DFT results

Calculations on AuCu3Sr2Sb4 in #115 with DFT (r2SCAN) yield a product of resistivity and electron mean free path along the least favourable axis of 56.6 ×10⁻¹⁶ Ω m².

Calculations on Pb2YLi in #123 with DFT (r2SCAN) yield a product of resistivity and electron mean free path along the least favourable axis of 17.8 ×10⁻¹⁶ Ω m².

With DFT (r2SCAN), we obtain for PtFe2W in #119 a product of resistivity and electron mean free path along the least favourable axis of 17.0 ×10⁻¹⁶ Ω m² and a transport spin polarization of -38 %.

Calculations on NiCo3 in #59 with DFT (r2SCAN) yield a product of resistivity and electron mean free path along the least favourable axis of 10.1 ×10⁻¹⁶ Ω m² and a transport spin polarization of 72 %.

With DFT (r2SCAN), we obtain for Au3Sb in #59 a product of resistivity and electron mean free path along the least favourable axis of 14.5 ×10⁻¹⁶ Ω m².

Calculations on Zr3Y2CaN6 in #12 with DFT (r2SCAN) yield a product of resistivity and electron mean free path along the least favourable axis of 17.4 ×10⁻¹⁶ Ω m².

Calculations on Al2ZnPtLa in #129 with DFT (r2SCAN) yield a product of resistivity and electron mean free path along the least favourable axis of 31.9 ×10⁻¹⁶ Ω m².

Calculations on Co4U3Ge7 in #139 with DFT (r2SCAN) yield a product of resistivity and electron mean free path along the least favourable axis of 47.1 ×10⁻¹⁶ Ω m² and a transport spin polarization of -26 %.

Calculations on TiZrHf in #187 with DFT (r2SCAN) yield a product of resistivity and electron mean free path along the least favourable axis of 17.3 ×10⁻¹⁶ Ω m² and a transport spin polarization of 1 %.

With DFT (r2SCAN), we obtain for Ga4Rh5Co in #123 a product of resistivity and electron mean free path along the least favourable axis of 43.5 ×10⁻¹⁶ Ω m².

With DFT (r2SCAN), we obtain for RuYLa2 in #63 a product of resistivity and electron mean free path along the least favourable axis of 49.0 ×10⁻¹⁶ Ω m².

Calculations on NbZrSb in #62 with DFT (r2SCAN) yield a product of resistivity and electron mean free path along the least favourable axis of 29.2 ×10⁻¹⁶ Ω m².